r2SCAN+D3(BJ) gives Al3B3N4As2 (Amm2) a ΔEf of -0.32 eV per atom.
r2SCAN predicts that B1 O3 Rh1 (No. 167) has a ΔEf of -1.76 eV per atom.
r2SCAN+U gives Li2VSiO5 (lithium vanadyl silicate) (No. 129) a ΔEf of -2.72 eV per atom.
r2SCAN predicts that Al3 Cu1 Hf1 Rh2 Zr2 (No. 38) has a ΔEf of -0.77 eV per atom.
r2SCAN predicts that a disordered solid solution of Ga0.75Al1.25O3 (No. 167) has a ΔEf of -2.83 eV per atom.
r2SCAN+rVV10 gives Sr10Sb2Te7 (Cmcm) a ΔEf of -1.79 eV per atom.
HSE06 gives Sr3Mg3N2Sb2 (Fmmm) a ΔEf of -0.77 eV per atom.
HSE06+D3 predicts that I2 Nd2 Si1 (No. 166) has a ΔEf of -1.34 eV per atom.
PBEsol gives Al1 As1 Cs1 H1 (No. 156) a ΔEf of -0.44 eV per atom.
Experimentally, Na2B4O7 (P-1) has a formation enthalpy of -786.6 kcal/mol (298 K, crystalline). RPBE gives α-sodium tetraborate a ΔEf of -2.25 eV per atom.
r2SCAN+rVV10 gives BaAuTeF (P4/nmm) a ΔEf of -2.09 eV per atom.
PBEsol gives Au2 Sb1 Sn1 (No. 74) a ΔEf of -0.10 eV per atom.
r2SCAN+rVV10 predicts that Ru2 Ta1 (No. 139) has a ΔEf of -0.08 eV per atom.
r2SCAN+D4 gives ZnC4N2H14Br4 (P21/c) a ΔEf of -0.43 eV per atom.
r2SCAN gives Al6 Ir5 Mn1 (No. 65) a ΔEf of -0.90 eV per atom.
Measurements on Fe3O4 (Fd-3m) find a formation enthalpy of -1118.4 kJ/mol. r2SCAN gives cubic iron(II,III) oxide a ΔEf of -1.65 eV per atom.
r2SCAN+D3(BJ)-ATM gives Bi1 Ti1 Zr6 (No. 143) a ΔEf of -0.14 eV per atom.
PBEsol gives Au2 La3 (No. 139) a ΔEf of -0.59 eV per atom.
LDA gives Mo2RhCu (Pmmm) a ΔEf of 0.00 eV per atom.
PBEsol gives Ir4BeZn2Ga (P4/mmm) a ΔEf of -0.30 eV per atom.
HSE06 predicts that Fe1 Mn2 Os1 Si8 (No. 139) has a ΔEf of 0.02 eV per atom.
r2SCAN+rVV10 predicts that As5 La1 W2 (No. 4) has a ΔEf of -0.43 eV per atom.
When Sb2Se3 (Pnma) is measured, the formation enthalpy is -127.7 kJ/mol, or -0.2647 eV/atom (298 K). r2SCAN+rVV10 gives rhombohedral antimony selenide a ΔEf of -0.27 eV per atom.
r2SCAN gives B1 Cd1 H1 O3 (No. 14) a ΔEf of -1.82 eV per atom.